First-principles data

tetragonal V4CoZn [P4/mmm]
functional: r2SCAN meta-GGA
formation energy: -0.01 eV/atom

6H-SiC [P63mc], -0.5% biaxial strain in the (10-10) plane
functional: Tersoff (force field)
energy relative to the unstrained cell: 0.917 meV/atom
mean in-plane stress, positive in tension: -2.939 GPa

SrRuO3 [P63mc]
functional: HSE06 hybrid DFT
sizes of the largest moments within atomic spheres (Ru): 0.83 μB
sizes of the largest moments within atomic spheres (O): 0.11 μB
observed: SrRuO3 (perovskite, Pnma): ordered moment 1.4 μB (for Ru, neutron diffraction)

Zr6VSb2 [P-62m]
functional: DFT (PBEsol)
volume: 21.1 Å³/atom

LaGa0.75Sc0.25O3/LaScO3 on SrSnO3(001)
functional: a dielectric-dependent hybrid + SOC
hole barrier from the first layer into the second: 0.027 eV
calculated first layer's gap: 6.161 eV
calculated second layer's gap: 6.173 eV

Lu2Au2Sn [P42/mnm]
functional: r2SCAN meta-GGA
width of hyperbolic range: 0.00 eV
mean interband ε2 from 800 to 2500 nm: 48

hexagonal Li2Ba2SbBi [P-6m2]
functional: TASK
calculated band gap: 1.81 eV

W2RuPt3Ni2 [Fmmm]
functional: optB86b-vdW
remark: doubtful: it includes the strain energy of another functional's geometry
formation energy: -0.06 eV/atom

Ti6Ge [C2/c]
functional: r2SCAN meta-GGA
formation energy: -0.26 eV/atom

Y8NTe4S3 [R-3m]
functional: r2SCAN meta-GGA
states at the Fermi level per eV per atom of its element (Y 4d): 0.43
states at the Fermi level per eV per atom of its element (N 2p): 0.058
states at the Fermi level per eV per atom of its element (Te 5s): 0.006
states at the Fermi level per eV per atom of its element (Te 5p): 0.060
states at the Fermi level per eV per atom of its element (S 3p): 0.034

hilgardite-type Pb2B5O9Br
functional: r2SCAN meta-GGA
bulk modulus: 74 GPa

Cs2NaErCl6 [Fm-3m], electrons
functional: r²SCAN + SOC
Seebeck coefficient at 300 K (doping 1e+18 per cm³): -612 μV/K
Seebeck coefficient at 300 K (doping 1e+19 per cm³): -414 μV/K
Seebeck coefficient at 300 K (doping 1e+20 per cm³): -226 μV/K
Seebeck coefficient at 300 K (doping 1e+21 per cm³): -88 μV/K

orthorhombic CuAuS [Cmcm]
functional: r2SCAN meta-GGA
volume: 20.6 Å³/atom

Sr5Zn4 [C2/m]
functional: r2SCAN meta-GGA
remark: metallic, and in good metals electrons carry most of the heat
bulk over shear modulus: 2.86
longitudinal sound speed: 2.80 km/s
transverse sound speed: 1.36 km/s
mean sound speed: 1.53 km/s
Debye temperature: 140 K
minimum lattice thermal conductivity: 0.29 W/(m K)

monoclinic TaVO5 [P21/c], chlorine dopant on an oxygen site, site 4e at 0.42 0.24 0.55
functional: HSE06 hybrid DFT
remark: further charges may be stable
transition level above valence band (+1/0): 2.78 eV
transition level below conduction band (+1/0): 0.82 eV

rhombohedral HgCdSTe [R3m], neutral cadmium on the mercury site, 28-atom cell, from the pure elements
functional: HSE06 hybrid DFT
remark: doubtful: it includes the strain energy of another functional's geometry
formation energy: -0.95 eV

monoclinic Eu(OH)I [C2/m]
functional: r²SCAN + SOC
orbital moments (spins along b, I): 0.002 μB

monoclinic LiGa(NH2)4 [P21], p-type transport
functional: r²SCAN + SOC
Seebeck coefficient at 900 K (doping 1e+18 per cm³): 763 μV/K
Seebeck coefficient at 900 K (doping 1e+19 per cm³): 565 μV/K
Seebeck coefficient at 900 K (doping 1e+20 per cm³): 367 μV/K
Seebeck coefficient at 900 K (doping 1e+21 per cm³): 174 μV/K

orthorhombic RhPt2Cu [Cmmm]
functional: r2SCAN meta-GGA
colour CIELAB (L*): 89
colour CIELAB (a*): 1
colour CIELAB (b*): 4
colour CIELAB (C*): 4

trigonal RbAlBiH [P3m1]
functional: DFT-LDA
hole mass (harmonic mean over directions): 0.116 m_e

Sc2SeO6 [P321], at 300 K
functional: r2SCAN meta-GGA
lattice thermal conductivity (a): 4.9 W/(m K)
lattice thermal conductivity (b): 4.9 W/(m K)
lattice thermal conductivity (c): 6.8 W/(m K)

P63/mmc InGaO3(0001) on P4/nbm BaAl2Te4(100)
functional: r²SCAN+rVV10 with HSE06 band edges
valence offset (film less substrate): -2.75 eV
conduction offset (film less substrate): -1.46 eV

ottemannite (Sn2S3) [Pnma], +1.5% uniaxial strain along [010], other dimensions held
functional: PET-MAD-S 1.6 (machine-learned potential)
lowest optical phonon at the zone centre (negative if imaginary): 27.39 cm⁻¹

rhombohedral Sc4Se3Te3 [R-3m], +1.5% biaxial strain in the (0001) plane
functional: HSE06+D3
strain normal to the (0001) plane: -0.798 %